Simulation summary

When Ag2 Bi1 F6 in Pmn2<sub>1</sub>, #31 is calculated with HSE06, the calculated band gap is 0.00 eV.

When P4/mmm CoPt(101) on R-3m KNdTe2(0001) is calculated with r²SCAN+rVV10 (remark: this method failed a lab check: work of separation), the work of separation is 0.423 J/m².

We ran r2SCAN on Al1 In1 S4 Sr1 in P4/nbm, #125 and found that its volume is 25.6 Å³ per atom.

We ran vdW-DF2 on Be1 K1 P1 in P-6m2, #187 and found that its mean electron mass is 0.33 electron masses.